{"formula": "GdScO3", "sg": "#62", "xc": "rVV10", "conventional cell volume [Å³]": 257.0, "number of formula units Z": 4}
{"formula": "BaPb6", "sg": "#63", "xc": "HSEsol", "cell volume [Å³]": 997.2, "number of atoms in the cell": 28, "volume per atom [Å³]": 35.62}
{"formula": "NaMoTl2F6", "sg": "#225", "xc": "DFT-PBEsol", "cell volume [Å³]": 632.5, "number of formula units Z": 4}
{"formula": "In2O3", "sg": "#62", "xc": "SevenNet-0 (machine-learned potential)", "cell volume V [Å³]": 257.2, "number of formula units Z": 4}
{"formula": "CsK2AuO", "sg": "#140", "xc": "r²SCAN+rVV10", "cell volume V (Z = 4) [Å³]": 614.0, "volume per atom [Å³]": 30.70}
{"formula": "TaGeSi", "sg": "#153", "xc": "DFT-r2SCAN", "unit cell volume (9 atoms) [Å³]": 136.9}
{"formula": "ZnCdTe2", "sg": "#115", "xc": "r²SCAN+D3(BJ)-ATM", "unit-cell volume [Å³]": 125.3, "number of formula units Z": 1}
{"formula": "NbOI3", "sg": "Cm", "xc": "r²SCAN+rVV10", "conventional cell volume [Å³]": 345.1, "number of formula units Z": 2}
{"formula": "Mg2HgCdTe4", "sg": "#121", "xc": "r²SCAN+rVV10", "cell volume V [Å³]": 546.6, "number of formula units Z": 2, "volume per atom [Å³]": 34.16}
{"formula": "Hg4SSe2Te", "sg": "#115", "xc": "DFT-r2SCAN", "cell volume (8 atoms) [Å³]": 241.3}
{"formula": "Cs2S5", "sg": "#12", "xc": "DFT (LDA)", "unit-cell volume (Z = 2) [Å³]": 379.8}
{"formula": "Ta3RuV2N6", "sg": "#174", "xc": "DFT (LDA)", "conventional cell volume (12 atoms) [Å³]": 121.9}